Computed values

A neutral missing bismuth atom (v_Bi) in Bi2In4S9 (P2_1/m, No. 11) (site 2e at 0.1 0.25 0.1, Bi-rich) was studied in r2SCAN+rVV10, where its formation energy without structural relaxation equals 5.00 eV and its ΔM_net equals 1 Bohr magnetons.
Within r²SCAN, a neutral missing selenium atom (v_Se) in ordered Al2CSe0.5S0.5 (I-4, No. 82) (Se-rich) is found to have a formation energy without structural relaxation of 4.38 eV and a ΔM_net of 0.0 Bohr magnetons.
Within r²SCAN, a neutral missing vanadium atom (Va_V) in V2AlC MAX phase (P6_3/mmc, No. 194) (V-rich) is found to have a formation energy without structural relaxation of 3.95 eV and a ΔM_net of 0.0 Bohr magnetons.
A neutral missing fluorine atom (v_F) in Ba2Y(CO3)2F3 (Pbcn, No. 60) (site 4c at 0 0.1 0.25, F-rich) was studied in r²SCAN, where its formation energy without structural relaxation equals 6.71 eV and its ΔM_net equals 1 Bohr magnetons.
A neutral Zr vacancy in Sr2ZrIrO6 (I4/m) (Zr-rich) was studied in r²SCAN, where its formation energy without structural relaxation equals 11.97 eV and its ΔM_net equals 4 Bohr magnetons.
Within r²SCAN, a neutral missing gallium atom (v_Ga) in ordered Ga1.5Al0.5O3 (P-1, No. 2) (site 2i at 0.11 0.18 0.7, Ga-rich) is found to have a formation energy without structural relaxation of 10.24 eV and a ΔM_net of 3 Bohr magnetons.
A neutral missing tantalum atom (v_Ta) in TaMoN (P4/nmm, No. 129) (Ta-rich) was studied in r²SCAN, where its formation energy without structural relaxation equals 3.16 eV and its ΔM_net equals 0.0 Bohr magnetons.
A neutral missing antimony atom (v_Sb) in ordered In0.2Ga0.8Sb (R3m, No. 160) (site 3a at 0 0 0.65, Sb-rich) was studied in r2SCAN+rVV10, where its formation energy without structural relaxation equals 2.77 eV.
A neutral missing silver atom (v_Ag) in Ag2HgSiSe4 (I-42m, No. 121) (Ag-rich) was studied in r2SCAN+rVV10, where its formation energy without structural relaxation equals 0.79 eV.
Within r²SCAN, a neutral missing bismuth atom (v_Bi) in BiCu3S4 (I-42m, No. 121) (Bi-rich) is found to have a formation energy without structural relaxation of 2.91 eV.
A neutral missing copper atom (v_Cu) in perovskite CuSeO3 (Pnma, No. 62) (Cu-rich) was studied in r²SCAN, where its formation energy without structural relaxation equals 4.26 eV and its ΔM_net equals -3 Bohr magnetons.
A neutral missing aluminum atom (v_Al) in LaAuAl (Pnma, No. 62) (Al-rich) was studied in r²SCAN, where its formation energy without structural relaxation equals 1.64 eV.
Within r²SCAN, a neutral Sc vacancy in rock-salt ScN (Fm-3m) (Sc-rich) is found to have a formation energy without structural relaxation of 11.02 eV and a ΔM_net of 1 Bohr magnetons.
A neutral missing aluminum atom (v_Al) in Ta3Al2C (P4_132, No. 213) (Al-rich) was studied in r²SCAN, where its formation energy without structural relaxation equals 2.99 eV and its ΔM_net equals 0.0 Bohr magnetons.
A neutral missing calcium atom (v_Ca) in A-site-ordered perovskite CaCu3Ru4O12 (Ca-rich) was studied in r²SCAN, where its formation energy without structural relaxation equals 6.62 eV and its ΔM_net equals 2 Bohr magnetons.
Within r²SCAN, a neutral Sr vacancy in SrN2 (I4/mmm) (Sr-rich) is found to have a formation energy without structural relaxation of 3.88 eV and a ΔM_net of 0.9 Bohr magnetons.
A neutral missing strontium atom (v_Sr) in tetragonal SrHfO3 (I4/mcm, No. 140) (Sr-rich) was studied in r²SCAN, where its formation energy without structural relaxation equals 10.61 eV and its ΔM_net equals 2 Bohr magnetons.
A neutral missing sodium atom (v_Na) in NaBaTbBr6 (P-31c, No. 163) (Na-rich) was studied in r2SCAN+rVV10, where its formation energy without structural relaxation equals 5.02 eV and its change in total magnetization ΔM (4f moments not counted) equals 1 Bohr magnetons.
A neutral missing strontium atom (v_Sr) in Sr2AgGe3 (Fmmm, No. 69) (site 8f at 0.25 0.25 0.25, Sr-rich) was studied in r²SCAN, where its formation energy without structural relaxation equals 3.19 eV and its ΔM_net equals 0.0 Bohr magnetons.
Within r²SCAN, a neutral Co vacancy in Zr4Co4Si7 (I4/mmm) (Co-rich) is found to have a formation energy without structural relaxation of 2.15 eV and a ΔM_net of 0.0 Bohr magnetons.
Within r2SCAN+rVV10, a neutral missing copper atom (v_Cu) in Cu2MgSiTe4 (I-42m, No. 121) (Cu-rich) is found to have a formation energy without structural relaxation of 0.41 eV.